Computed values

We ran r²SCAN on the (11-21) surface of La3OsIr2In3 (P-62m) (remark: on the OsIn side of (11−21), nearest to Os) and found that its energy of CH4's fragments side by side in r2SCAN is -0.12 eV.